DFT results

* Zr<sub>3</sub>CN<sub>2</sub> (P-62m): GGA-PBEsol basal-plane resistivity scaling figure of merit (ρ<sub>0λ</sub>) 15.10 10⁻¹⁶ Ω m², ρλ product along [001] 7.156 10⁻¹⁶ Ω m², Poisson's ratio from the Hill-averaged bulk and shear moduli 0.318
* Ba2ZnCoO2Te2 (P3m1): r²SCAN site-averaged Co spin moment (incl. induced contributions) 2.87 μ_B
* Cd<sub>4</sub>ZnGa (P4/mmm): SevenNet-0 (machine-learned potential) (remark: without LO-TO splitting) ω<sub>max</sub>(Γ) 127 cm⁻¹
* amorphous Co69B24Zr7: r²SCAN (remark: a learned potential made the glass) harmonic c<sub>V</sub> at 100 K 0.218 J/g·K, harmonic c<sub>V</sub> at 150 K 0.310 J/g·K, harmonic c<sub>V</sub> at 200 K 0.367 J/g·K, harmonic c<sub>V</sub> at 250 K 0.404 J/g·K, harmonic c<sub>V</sub> at 300 K 0.428 J/g·K, harmonic c<sub>V</sub> at 400 K 0.457 J/g·K
* ordered YAs<sub>0.8</sub>P<sub>0.2</sub> (I4/m): r²SCAN elastic tensor component C<sub>16</sub> 17.1 GPa
* Ba<sub>4</sub>ZnScRuMoO<sub>12</sub> (Pmmn): r2SCAN+U+rVV10 energy gain ΔE of the spin-spiral (SS) state vs. the lowest collinear state 1.0 meV per magnetic atom, spin-spiral twist rate q 148 ° per nm, modulation period of the spiral spin structure 24 Å, angular deviation δθ from collinearity for the nearest twisted spin pair in the magnetic spiral 85 degrees
* Sc<sub>6</sub>SnSe<sub>3</sub>S<sub>2</sub> (C2/m): r²SCAN tin electric field gradient (V<sub>zz</sub>) -5.08 ×10²¹ V/m², Sn-site field-gradient asymmetry parameter 0.86, sulfur electric field gradient (V<sub>zz</sub>) -0.57 ×10²¹ V/m², S-site field-gradient asymmetry parameter 0.63, S quadrupolar coupling magnitude 0.952 MHz, highest NQR transition frequency for S 0.506 MHz
* Ti<sub>4</sub>FeZn (P4/mmm): r2SCAN-L electronic density of states near the Fermi level (within about 0.2 eV) 0.652 states/eV per atom